| Formula | Space group | System | Method | Remark | Result |
|---|---|---|---|---|---|
| SrCu2O2 | I41/amd | - | GGA-PBEsol | - | average volume per atom 14.4 Å^3/atom |
| HgInPSe | R3m | - | r2SCAN with spin–orbit coupling | The undoped crystal's own electrons and holes change the coefficient by 10 μV/K or more up to 10¹⁸ per cm³ at 300 K, up to 10¹⁹ at 600 K and up to 10¹⁹ at 900 K, and the second set's often at heavier doping and lower temperature too. Those values, of which some even have their sign reversed, hang on the gap, and on giving electrons and holes the same relaxation time. r2SCAN usually makes a gap too narrow. HSE06 gives these bands a gap of 0.55 eV | intrinsic Seebeck coefficient at 300 K with DOS scattering -298 μV K⁻¹; intrinsic Seebeck coefficient at 600 K with DOS scattering -140 μV K⁻¹; intrinsic Seebeck coefficient at 900 K with DOS scattering -95 μV K⁻¹ |
| Cu8Ge | I4/mmm | - | r2SCAN+D3(BJ) | - | average volume per atom 11.6 Å^3/atom |
| V11Mo | Immm | uniaxial [010] strain of +0.75% | r2SCAN meta-GGA | - | average volume per atom 13.5 Å^3/atom |